We ran r²SCAN+rVV10 on CsIn2I3 in No. 15 and found that its theoretical E_gap is 2.25 eV.